{"formula": "monoclinic Al4SbN3", "sg": "Cm, No. 8", "xc": "MVS", "remark": "doubtful", "average DOS within approximately ±0.4 eV of the Fermi level [states/eV per atom]": 0.202}
{"formula": "orthorhombic Ru2NiAgAl6", "sg": "Amm2, No. 38", "xc": "r2SCAN+rVV10", "average DOS within approximately ±0.4 eV of the Fermi level [states/eV per atom]": 0.179}
{"formula": "Ca2AgIn5", "sg": "I4/mmm", "case": "neutral H interstitial, 32-atom cell", "xc": "rev-vdW-DF2", "average DOS within approximately ±0.4 eV of the Fermi level [states/eV per atom]": 0.447}
{"formula": "triclinic Nb2TiSnS8", "sg": "P-1, No. 2", "case": "+3% uniaxial strain along [001]", "xc": "LDA (VWN)", "average DOS within approximately ±0.4 eV of the Fermi level [states/eV per atom]": 0.422}
{"formula": "cubic WMn2Ga", "sg": "Fm-3m, No. 225", "xc": "r2SCAN", "average DOS within approximately ±0.4 eV of the Fermi level [states/eV per atom]": 0.450, "spin polarization ratio near the Fermi energy [%]": -7.01, "maximum site-projected spin moment [μB]": 3.322}
{"formula": "Ru2Cl5Br", "sg": "Amm2", "case": "S substituting for Cl (site 1 of 3), 1 in 20", "xc": "rVV10", "average DOS within approximately ±0.4 eV of the Fermi level [states/eV per atom]": 0.748}
{"formula": "tetragonal Pt4CuAg", "sg": "I-4m2, No. 119", "xc": "HSEsol+SOC", "remark": "doubtful", "average DOS within approximately ±0.4 eV of the Fermi level [states/eV per atom]": 0.319}
{"formula": "tetragonal NiAu2Zn", "sg": "P4/mmm, No. 123", "case": "neutral N_{i} defect, 32-atom cell", "xc": "r2SCAN", "average DOS within approximately ±0.4 eV of the Fermi level [states/eV per atom]": 0.401}
{"formula": "tetragonal TaSi5Mo2Ru4", "sg": "I4/mmm, No. 139", "xc": "PBEsol", "average DOS within approximately ±0.4 eV of the Fermi level [states/eV per atom]": 0.481, "isotropic shear modulus μ (Hill approximation) [GPa]": 91.23, "Hill-averaged Young's modulus [GPa]": 245.1, "stiffness matrix element C11 [GPa]": 382.1, "stiffness matrix element C12 [GPa]": 200.6, "stiffness matrix element C13 [GPa]": 194.1}
{"formula": "Y6Co4NiPd", "sg": "I4/mmm", "xc": "PBEsol+SOC", "average DOS within approximately ±0.4 eV of the Fermi level [states/eV per atom]": 0.674, "maximum site-projected spin moment [μB]": 0.858, "maximum absolute site-resolved orbital moment m_orb [μB]": 0.056}
{"formula": "monoclinic Hf5Ga2C3", "sg": "C2/m, No. 12", "case": "B_{C} defect (site 2 of 2), 1 in 9", "xc": "optPBE-vdW", "average DOS within approximately ±0.4 eV of the Fermi level [states/eV per atom]": 0.296}
{"formula": "tetragonal SrRhCoSi2", "sg": "I-4m2, No. 119", "case": "neutral Rh_{Co} defect, 25-atom cell", "xc": "r2SCAN", "average DOS within approximately ±0.4 eV of the Fermi level [states/eV per atom]": 0.361}
{"formula": "trigonal NbRe3Se6Te2", "sg": "P3m1, No. 156", "xc": "LDA", "average DOS within approximately ±0.4 eV of the Fermi level [states/eV per atom]": 0.791}
{"formula": "In3S4", "sg": "I41/amd", "case": "Ga substituting for In (6-fold site), 1 in 12", "xc": "PBEsol", "average DOS within approximately ±0.4 eV of the Fermi level [states/eV per atom]": 0.308}
{"formula": "monoclinic GaAlAs2", "sg": "Cm, No. 8", "xc": "HSE06", "average DOS within approximately ±0.4 eV of the Fermi level [states/eV per atom]": 0.303}
{"formula": "monoclinic La3Ir7Pt2", "sg": "C2/m, No. 12", "case": "Ce_{La} defect (16-fold site), 1 in 9", "xc": "PBEsol", "average DOS within approximately ±0.4 eV of the Fermi level [states/eV per atom]": 0.832}
{"formula": "tetragonal La6InAgZn4", "sg": "I4/mmm, No. 139", "xc": "vdW-DF2", "average DOS within approximately ±0.4 eV of the Fermi level [states/eV per atom]": 1.115}
{"formula": "MoPAs", "sg": "C2/m", "case": "Te substituting for P, 1 in 12", "xc": "r2SCAN", "average DOS within approximately ±0.4 eV of the Fermi level [states/eV per atom]": 0.316}
{"formula": "BaV5O8", "sg": "P4/m", "xc": "HSE06", "average DOS within approximately ±0.4 eV of the Fermi level [states/eV per atom]": 0.159}
{"formula": "orthorhombic YScZr6Cu4", "sg": "Pmm2, No. 25", "xc": "SG4", "average DOS within approximately ±0.4 eV of the Fermi level [states/eV per atom]": 0.930}
{"formula": "tetragonal CuFeCo4Se8", "sg": "I-4m2, No. 119", "case": "neutral V_{Se} defect (next to 3 Co and 1 Fe), 28-atom cell", "xc": "PBEsol", "remark": "not the ground state", "average DOS within approximately ±0.4 eV of the Fermi level [states/eV per atom]": 0.632, "spin polarization ratio near the Fermi energy [%]": -19.23, "total spin moment ms of the cell [μB]": 5.88, "maximum site-projected spin moment [μB]": 2.804}
{"formula": "WO2", "sg": "Pnma", "xc": "r2SCAN", "average DOS within approximately ±0.4 eV of the Fermi level [states/eV per atom]": 0.209}
{"formula": "orthorhombic Zr2CuSi4", "sg": "Cmcm, No. 63", "xc": "EV93", "average DOS within approximately ±0.4 eV of the Fermi level [states/eV per atom]": 0.279}
{"formula": "In4Al2N5Sb", "sg": "P3m1", "xc": "r2SCAN+rVV10", "average DOS within approximately ±0.4 eV of the Fermi level [states/eV per atom]": 0.118}
{"formula": "tetragonal Ag3Cu", "sg": "P4/nmm, No. 129", "case": "neutral Cu_{i} defect, 32-atom cell", "xc": "PBEsol", "average DOS within approximately ±0.4 eV of the Fermi level [states/eV per atom]": 0.277}
{"formula": "hexagonal Co2Al5", "sg": "P63/mmc, No. 194", "case": "As_{Co} defect (12-fold site), 1 in 8", "xc": "LDA", "average DOS within approximately ±0.4 eV of the Fermi level [states/eV per atom]": 0.315}
{"formula": "trigonal NiSnSb2", "sg": "P3m1, No. 156", "xc": "LDA", "average DOS within approximately ±0.4 eV of the Fermi level [states/eV per atom]": 0.605}
{"formula": "monoclinic Zr3NbCo8", "sg": "Cm, No. 8", "case": "neutral Zr_{Co} defect (site 4 of 4), 36-atom cell", "xc": "r2SCAN", "average DOS within approximately ±0.4 eV of the Fermi level [states/eV per atom]": 1.166}
{"formula": "trigonal NbWIrO9", "sg": "P3, No. 143", "xc": "HSE03", "average DOS within approximately ±0.4 eV of the Fermi level [states/eV per atom]": 0.267}
{"formula": "tetragonal tetraberyllium boride", "sg": "P4/nmm, No. 129", "case": "neutral V_{Be} defect (11-fold site), 40-atom cell", "xc": "LAK", "average DOS within approximately ±0.4 eV of the Fermi level [states/eV per atom]": 0.102}
{"formula": "rhombohedral CoPdGe4", "sg": "R-3m, No. 166", "case": "Ir_{Co} defect, 1 in 4", "xc": "HSE06", "average DOS within approximately ±0.4 eV of the Fermi level [states/eV per atom]": 0.254}
{"formula": "tetragonal V5Pd", "sg": "P4/mmm, No. 123", "xc": "WC", "average DOS within approximately ±0.4 eV of the Fermi level [states/eV per atom]": 1.211}